First-principles data

Compound  Symmetry  System  Theory  Isomeric shift of Sb referred to InSb [mm/s]  Quadrupole coupling eQV_zz at the Sb site [mm/s]  Principal component of the electric field gradient at the antimony site [×10²¹ V/m²]  Asymmetry parameter η of the Sb EFG tensor
Pd₆Sb₂Se  P6̄2m  recoil-free γ-ray resonance absorption by antimony-121  DFT (r2SCAN)  0.73  -7.07  16.1  0.00
Rb₂KSbCl₆  P2₁/c  recoil-free γ-ray resonance absorption by antimony-121  r2SCAN+rVV10  -10.89  -0.45  1.02  0.71
scandium cobalt antimonide Sc₅Co₂Sb  I4/mcm  recoil-free γ-ray resonance absorption by antimony-121  DFT (r2SCAN)  1.67  -3.48  7.93  0.00
Ho₃SbO₃  C2/m  recoil-free γ-ray resonance absorption by antimony-121  DFT (r2SCAN)  1.47  -1.68  3.83  0.27
titanium gallium antimonide Ti₅GaSb₂  I4/mcm  recoil-free γ-ray resonance absorption by antimony-121  DFT (r2SCAN)  2.28  -5.60  12.8  0.72
AgMo₂SbO₈  I4̄  recoil-free γ-ray resonance absorption by antimony-121  DFT (r2SCAN)  -11.68  -0.07  0.158  0.00